{"formula": "Ba3Sb4", "sg": "Fdd2", "xc": "HSE06", "theoretical bandgap energy [eV]": 0.82}
{"formula": "CaRe2O8", "sg": "P-3m1", "xc": "r²SCAN+rVV10", "formation energy from the elements [eV/atom]": -2.16}
{"formula": "ScNb2Ru3", "sg": "P4/mmm", "xc": "r²SCAN", "11 component of the elastic stiffness tensor in Voigt notation [GPa]": 323, "12 component of the elastic stiffness tensor in Voigt notation [GPa]": 152, "13 component of the elastic stiffness tensor in Voigt notation [GPa]": 151, "33 component of the elastic stiffness tensor in Voigt notation [GPa]": 321, "44 component of the elastic stiffness tensor in Voigt notation [GPa]": 75.7, "66 component of the elastic stiffness tensor in Voigt notation [GPa]": 78.9}
{"formula": "YCu2GaAl", "sg": "Imm2", "xc": "r²SCAN", "(ρλ)_max (worst transport axis) [×10⁻¹⁶ Ω m²]": 11.3}